DFT results

Formula	Symmetry	Theory	Result
K2OsO3	P63/m	r2SCAN meta-GGA	sizes of spin moments (with spin-orbit coupling, Os) 0.69 μB; sizes of spin moments (with spin-orbit coupling, O) 0.18 μB
WFePt6	C2/m, monoclinic	r2SCAN meta-GGA	sizes of spin moments (with spin-orbit coupling, Fe) 3.52 μB; net spin moment (with spin-orbit coupling) 4.23 μB per formula unit
Fe2Pt5Ga	Pbam, orthorhombic	r2SCAN meta-GGA	sizes of spin moments (with spin-orbit coupling, Fe) 3.46 μB
Ca2CoSn2	C2/m, monoclinic	r2SCAN meta-GGA	sizes of spin moments (with spin-orbit coupling, Co) 1.80 μB
Sr2AgPbCl8	P-1, triclinic	r2SCAN+rVV10	sizes of spin moments (with spin-orbit coupling, Ag) 0.38 μB
Cm(CO3)F	P-62m	r2SCAN meta-GGA	sizes of spin moments (with spin-orbit coupling, Cm) 6.25 μB
SrAgCrTe3	P21/m	r2SCAN+rVV10	sizes of spin moments (with spin-orbit coupling, Cr) 3.25 μB
MnAu3Zn5	P63/mcm, hexagonal	r2SCAN meta-GGA	sizes of spin moments (with spin-orbit coupling, Mn) 4.06 μB
HfNi4Pt	F-43m, cubic	r2SCAN meta-GGA	sizes of spin moments (with spin-orbit coupling, Ni) 0.35 μB; net spin moment (with spin-orbit coupling) 1.27 μB per formula unit
Rb2UCl6	P21/c	r2SCAN+U	sizes of spin moments (with spin-orbit coupling, U) 1.77 μB; net spin moment (with spin-orbit coupling) 1.90 μB per formula unit
PbMnH2Cl8	C2/m, monoclinic	r2SCAN+U+rVV10	sizes of spin moments (with spin-orbit coupling, Mn) 3.11 μB
AgUBr6	C2, monoclinic	r2SCAN+rVV10	sizes of spin moments (with spin-orbit coupling, U) 1.11 μB
Co2Pt2O7	Fd-3m	r2SCAN+U	sizes of spin moments (with spin-orbit coupling, Co) 2.44 μB; net spin moment (with spin-orbit coupling) 4.06 μB per formula unit
RbPuF6	R-3	r2SCAN meta-GGA	sizes of spin moments (with spin-orbit coupling, Pu) 2.49 μB; net spin moment (with spin-orbit coupling) 2.84 μB per formula unit
W2CrB2	P4/mbm, tetragonal	r2SCAN meta-GGA	sizes of spin moments (with spin-orbit coupling, Cr) 0.58 μB
CsAuAmSe3	Cmcm, orthorhombic	r2SCAN+rVV10	sizes of spin moments (with spin-orbit coupling, Au) 0.16 μB; sizes of spin moments (with spin-orbit coupling, Am) 5.55 μB; sizes of spin moments (with spin-orbit coupling, Se) 0.18 μB